Calculated properties

Task: estimate the HSE06 + spin-orbit coupling result for valence-band holes in MgSnP₂ (I4̄2d).
Answer: peak relaxation-time-normalized power factor at 300 K with S at least 100 μV K⁻¹ in absolute value 15 ×10¹⁰ W/(m K² s)

Task: estimate the r2SCAN meta-GGA result for MgNiSi (Pnma) (remark: metallic, and in good metals electrons carry most of the heat).
Answer: B/G 1.93, speed of sound (longitudinal) 6.74 km s⁻¹, v_t 3.73 km s⁻¹, average elastic wave velocity v_m 4.16 km s⁻¹, θ_D 513 K and κ_ph,min 1.4 W/(m·K)

Q: What does r2SCAN meta-GGA give for YHf₂Ru₃ (P4/mmm)?
A: The absorption cross section per particle volume (C_abs/V) for a small sphere immersed in water, 400 to 700 nm is 13 μm²/μm³ and the absorption cross section per particle volume (C_abs/V) for a small sphere immersed in water, 700 to 1350 nm is 5.6 μm²/μm³.

Task: estimate the r2SCANh result for BaBiAs₂ (C2/m).
Answer: V/N 31 Å³ per atom

Q: What does r2SCAN with HSE06's shift give for amorphous Ge28Sb10Se62 (remark: a learned potential made the glass; this method failed a lab check: Tauc gap, between like materials)?
A: The calculated Tauc gap energy E_T is 1.459 eV.

Task: estimate the r2SCAN meta-GGA result for substitutional P on the Ge site at the GaAs/Ge(110) interface (1.46×10¹⁴ per cm²).
Answer: interfacial segregation energy (Ge bulk reference) -0.13 eV

Q: What does GW (G0W0 from HSE06) give for Mg₃ZnSe₃Te (Pm) (on the lattice of Cd3ZnSe3Te)?
A: The calculated electronic band gap is 3.3 eV.

Task: estimate the r2SCAN meta-GGA result for ordered Hf₀.₂₅Ti₀.₇₅Sn₂ (P422).
Answer: V/N 24 Å³ per atom

Q: What does r2SCAN meta-GGA give for Pd₆Pt₂Bi (C2/m)?
A: The lightness in the CIE L*a*b* color space is 84, the CIELAB a* is 1, the b* value is 3 and the chroma (C*_ab) is 3.

Task: estimate the r2SCAN+rVV10 result for electron self-trapping in rhombohedral GeTe (remark: no self-trapped carrier was found).
Answer: polaron binding energy 0.00 eV

Task: estimate the r2SCAN meta-GGA result for Fe₃Ni₂Ir₄ (C2/m).
Answer: mean Bader charge on iron atoms 0.66 e, mean Bader charge on nickel atoms 0.02 e and mean Bader charge on iridium atoms -0.51 e

Task: estimate the r2SCAN+rVV10 result for Nb₃Se₅Cl₇ (P2₁/m).
Answer: second-order elastic constant C44 18.8 GPa, second-order elastic constant C55 11.6 GPa, second-order elastic constant C66 12.9 GPa, second-order elastic constant C15 0.4 GPa, second-order elastic constant C25 4.5 GPa and second-order elastic constant C35 5.6 GPa

Task: estimate the r2SCAN meta-GGA result for Sc₆GaP₂S₃ (C2/m).
Answer: absorption cross section per particle volume (C_abs/V) for a small sphere immersed in water, 400 to 700 nm 20 μm²/μm³ and absorption cross section per particle volume (C_abs/V) for a small sphere immersed in water, 700 to 1350 nm 9.5 μm²/μm³

Task: estimate the r2SCAN meta-GGA result for a (101̄0) slab of ordered Ba₀.₅Sr₀.₅ (about 11 Å thick, with Ca for the outermost Ba).
Answer: work function φ 2.6 eV

Task: estimate the HSE06 hybrid DFT result for Fr₂LiMoF₆ (Fm3̄m).
Answer: calculated electronic band gap 4.5 eV

Task: estimate the r2SCAN+rVV10 shifted to the HSE06 gap result for Rb₃Pr₂SmSe₆ (C2/m) (remark: 4f levels left out).
Answer: lowest photon energy with direct absorption coefficient α_dir ≥ 1 μm⁻¹ 3.21 eV, calculated offset of the absorption onset above the band gap 0.56 eV, lowest photon energy with direct absorption coefficient α_dir ≥ 10 μm⁻¹ 3.32 eV, α_direct at λ = 589 nm 0.00 per μm and maximum theoretical PV efficiency for a 0.5-micrometer-thick absorber (direct absorption only) 2.3 %

Task: estimate the r2SCAN meta-GGA result for the (001) surface of Na2S2O6·2H2O (Pnma) (ending in 2 H over O).
Answer: surface energy 0.3 J/m²

Q: What does HSE06 hybrid DFT give for Mo₂InSn₃ (Fmm2)?
A: The calculated electronic band gap is 0.0 eV.

Q: What does r2SCAN + spin-orbit coupling give for Cs2TlSbO4 (I-4)?
A: The energy separation of the spin-split valence bands is 0.00 meV and the spin splitting Δ_CB is 270 meV.

Q: What does r2SCAN+rVV10 give for I4/mmm In(101) on P21/m Pt6Si5(001), fit 2?
A: The work per unit area to separate the interface into two free surfaces is 2.25 J/m², the shortest nearest-neighbor distance across the interface is 2.71 Å and the contact potential difference Φ(In) − Φ(Pt₆Si₅) is -1.31 eV.

Q: What does r2SCAN meta-GGA give for Ba2YNbO6 (Fm-3m)?
A: The bulk modulus is 148 GPa.

Task: estimate the r2SCAN meta-GGA result for ScRh₂Sn (I4/mmm).
Answer: bulk modulus 172 GPa

Task: estimate the r2SCAN meta-GGA result for Co₃AlSi₅ (Imm2).
Answer: theoretical density 4.94 g/cm3, decomposition energy (negative if stable) 34 meV per atom, cohesive energy 4.95 eV/atom and electronic DOS g(E_F) 0.45 per eV per atom

Task: estimate the r2SCAN+U result for Sc2VO5 (Pna21).
Answer: effective density of states for holes at T = 300 K 7.5e+20 cm^-3, splitting between the top valence band and the next same-spin band 0.00 eV and splitting between the highest spin-up and highest spin-down valence states 1.68 eV

Task: estimate the r2SCAN meta-GGA result for Na2MgCl2Br2 (Cmmm).
Answer: bulk modulus 20 GPa

Task: estimate the r2SCAN with HSE06 band edges result for Zr vacancy in Hf2ZrPt4Sb4 (I-42m) (remark: further charges may be stable).
Answer: no. of unpaired electrons for defect charge -2 2, no. of unpaired electrons for defect charge -3 1 and no. of unpaired electrons for defect charge -4 0.00

Task: estimate the r2SCAN meta-GGA result for AgAl₄ (R3̄m).
Answer: formation energy per atom 0.0 eV/atom

As measured, CsDyZnTe3 (Cmcm) has a density of 5.803 g/cm³ (orthorhombic, 153 K, calculated from X-ray cell).
Q: What does r2SCAN+rVV10 give for CsDyZnTe3 (Cmcm)?
A: The G-modulus is 15.0 GPa, the Young's modulus E is 37.0 GPa, the Poisson's ratio (μ) is 0.23, the theoretical density is 5.81 g/cm3, the modulus of hydrostatic compression is 21.9 GPa and the universal anisotropy is 1.2.

Q: What does r2SCAN+rVV10 shifted to the HSE06 gap give for C₁₂H₄Br₄O₂ (P2₁/c)?
A: The refractive index at 589 nm at 26° to the c axis is 0.33, the index of refraction for b-polarized light (589 nm) is 0.14 and the 589 nm refractive index along an indicatrix axis inclined at 12° to a is 2.42.

Q: What does MACE-MPA-0 (machine-learned potential) give for Ga₅N₄Sb (I4̄m2) (remark: doubtful: it relaxed to a cell whose proportions differ from the given one's by over 8%)?
A: The V/N is 15 Å³ per atom.

Task: estimate the r2SCAN+rVV10 result for CsUSeS (R3m).
Answer: solar absorptance of an opaque sample 81 %, VLT (10 nm film) 89 %, width of the photon-energy range with hyperbolic dispersion 0.00 eV and average interband ε₂ between 800 and 2500 nm 4.2

Task: estimate the r2SCAN+U shifted to the HSE06 gap result for Ce2Br5Cl (Pm).
Answer: lowest photon energy with direct absorption coefficient α_dir ≥ 1 μm⁻¹ 4.43 eV, calculated offset of the absorption onset above the band gap 0.05 eV, lowest photon energy with direct absorption coefficient α_dir ≥ 10 μm⁻¹ 5.96 eV, α_direct at λ = 589 nm 0.00 per μm and maximum theoretical PV efficiency for a 0.5-micrometer-thick absorber (direct absorption only) 0.0 %